Calculated properties

PET-MAD-S 1.6 (machine-learned potential) run on La4Se3O4 (Amm2), -1.6% biaxial strain in the (010) plane finished: strain energy = 4.733 meV atom⁻¹, mean in-plane stress (negative in compression) = -2.310 GPa
r2SCAN run on Ni2GaSiGe2 (P1) finished: atomic volume = 14.0 A^3/atom